{"formula": "NaCl-type barium monotelluride", "lab value": "a = 6.986 Å (NaCl type), density 5.13 g/cm³ (298 K)", "xc": "DFT (PBEsol)", "unit-cell parameter a [Å]": 6.948, "density ρ [g/cm³]": 5.247, "average nearest-neighbor distance ⟨d_NN⟩ [Å]": 3.474, "shortest Ba–X distance (X in the first shell) [Å]": 3.474, "longest Ba–X distance (X = first-shell neighbor) [Å]": 3.474}